Computed values

AMSET (r2SCAN's bands fitted to HSE06's, without spin-orbit coupling) run on wurtzite AlAs in P6₃mc, temperature: 300, bands: hse06, carriers: holes, doping: 19 finished: μp at 300 K from AMSET = 134 cm² V⁻¹ s⁻¹, μh (AMSET, 300 K, second-best axis) = 155 cm² V⁻¹ s⁻¹, relative contribution of polar optical phonons to hole scattering in the pure crystal at 300 K = 85 %, hole POP scattering rate at 300 K (undoped crystal) = 14.4 per ps, hole mobility at p = 10¹⁹ cm⁻³ and 300 K (AMSET) = 66 cm² V⁻¹ s⁻¹, AMSET-predicted p-type electrical conductivity at a carrier density of 10¹⁹ cm⁻³ and T = 300 K = 106 S/cm; vs lab value: AlAs (F-43m): hole mobility 105 cm²/(V s) (300 K, Hall mobility, relatively pure samples)